{"compound": "In2TeSe", "space_group": "P-6m2", "method": "rVV10", "cell volume V [Å³]": 269.8, "number of atoms in the cell": 8, "volume per atom [Å³]": 33.73}
{"compound": "monoclinic Bi₂MnFeO₆", "space_group": "#8", "method": "r²SCAN+U+rVV10", "unit cell volume (20 atoms) [Å³]": 261.0}
{"compound": "tetragonal GaSc₂N₃", "space_group": "#139", "method": "GGA-PBE", "volume of the unit cell (12 atoms) [Å³]": 132.8}
{"compound": "orthorhombic TiZnAl", "space_group": "#74", "method": "r²SCAN", "cell volume (Z = 4) [Å³]": 182.6}
{"compound": "triclinic C₁₈H₁₇F₃N₂", "space_group": "#2", "method": "r²SCAN+rVV10", "conventional cell volume (80 atoms) [Å³]": 763.2, "volume per atom [Å³]": 9.540}
{"compound": "TeSO4", "space_group": "C2/c", "method": "r²SCAN+D3(BJ)", "volume of the unit cell [Å³]": 446.8, "number of atoms in the cell": 24, "volume per atom [Å³]": 18.62}
{"compound": "orthorhombic TlIrSe₃", "space_group": "#63", "method": "r²SCAN+rVV10", "unit cell volume [Å³]": 484.4, "number of atoms in the cell": 20}
{"compound": "orthorhombic LaMg₂NbN₄", "space_group": "#31", "method": "r²SCAN", "volume of the unit cell (16 atoms) [Å³]": 240.2, "volume per atom [Å³]": 15.01}
{"compound": "CuAu-ordered AlGaN₂", "space_group": "#115", "method": "GGA-PBE", "cell volume V [Å³]": 44.78, "number of formula units Z": 1}
{"compound": "tetragonal BaSn", "space_group": "#123", "method": "r²SCAN", "unit-cell volume (2 atoms) [Å³]": 73.01}
{"compound": "rhombohedral Sc₂(CN₂)₃", "space_group": "#167", "method": "r²SCAN", "unit-cell volume (hexagonal axes) [Å³]": 890.3, "number of formula units Z": 6}
{"compound": "Cr2TiO5", "space_group": "Cmcm", "method": "r²SCAN+U", "volume of the conventional unit cell (Z = 4) [Å³]": 353.6}
{"compound": "monoclinic Zr₂TiMoSe₈", "space_group": "#12", "method": "r²SCAN+rVV10", "unit cell volume [Å³]": 554.4, "number of atoms in the cell": 24, "volume per atom [Å³]": 23.10}
{"compound": "cubic Mn", "space_group": "#225", "method": "r²SCAN", "unit cell volume [Å³]": 41.61, "number of atoms in the cell": 4}
{"compound": "monoclinic IrCo₅", "space_group": "#12", "method": "LDA", "remark": "doubtful", "unit cell volume [Å³]": 127.7, "number of formula units Z": 2}
{"compound": "tetragonal Nb₂O₅", "space_group": "#139", "method": "GGA-PBE", "unit cell volume (14 atoms) [Å³]": 269.6, "volume per atom [Å³]": 19.25}
{"compound": "Ag2GeSiTe4", "space_group": "Aem2", "method": "MACE-MPA-0 (machine-learned potential)", "cell volume V [Å³]": 1064, "number of formula units Z": 4, "volume per atom [Å³]": 33.25}
{"compound": "monoclinic SnTaO₃F", "space_group": "#9", "method": "r²SCAN+rVV10", "conventional cell volume (Z = 4) [Å³]": 338.4}
{"compound": "6H-SrMnO₃", "method": "HSE", "unit-cell volume (30 atoms) [Å³]": 338.1}
{"compound": "hexagonal LaCuGe", "space_group": "#187", "method": "GGA-PBEsol", "unit-cell volume [Å³]": 63.82, "number of formula units Z": 1, "volume per atom [Å³]": 21.27}
{"compound": "trigonal ZrSeTe", "space_group": "#156", "method": "PBE+D3(BJ)", "volume of the conventional unit cell (3 atoms) [Å³]": 79.38}
{"compound": "rhombohedral Ba₃NiO₄", "space_group": "#167", "method": "SOGGA", "cell volume (hexagonal axes) [Å³]": 846.9, "number of atoms in the cell": 48}
{"compound": "orthorhombic Ge₂Si", "space_group": "#44", "method": "PET-MAD-S 1.6 (machine-learned potential)", "cell volume V [Å³]": 262.5, "number of formula units Z": 4}
{"compound": "trigonal RbMgSbBr₆", "space_group": "#149", "method": "r²SCAN+D3(BJ)-ATM", "unit cell volume [Å³]": 324.3, "number of atoms in the cell": 9, "volume per atom [Å³]": 36.03}
{"compound": "hexagonal V₂CrB₆", "space_group": "#191", "method": "GGA-PBEsol", "unit cell volume [Å³]": 68.37, "number of formula units Z": 1}
{"compound": "triclinic Ca₂GaSnN₃", "space_group": "#2", "method": "r²SCAN", "unit cell volume (14 atoms) [Å³]": 207.3}
{"compound": "B2 ScCd", "space_group": "#221", "method": "PET-OMAD-S (machine-learned potential)", "cell volume V [Å³]": 42.29, "number of atoms in the cell": 2, "volume per atom [Å³]": 21.15}
{"compound": "trigonal MgSnN₂", "space_group": "#156", "method": "GGA-PBE", "unit cell volume [Å³]": 57.77, "number of atoms in the cell": 4}
{"compound": "rhombohedral Ga₂TeS", "space_group": "#166", "method": "CHGNet 0.3.0 (machine-learned potential)", "unit cell volume (hexagonal axes, 12 atoms) [Å³]": 270.7}
{"compound": "V7Fe6", "space_group": "R-3m", "method": "GGA-PBEsol", "unit cell volume (hexagonal axes) [Å³]": 455.8, "number of formula units Z": 3}
{"compound": "orthorhombic CSi₁₁", "space_group": "#25", "method": "AM05", "unit cell volume [Å³]": 219.3, "number of formula units Z": 1}
{"compound": "tetragonal YCdCu", "space_group": "#107", "method": "optB88-vdW", "cell volume (Z = 2) [Å³]": 124.1}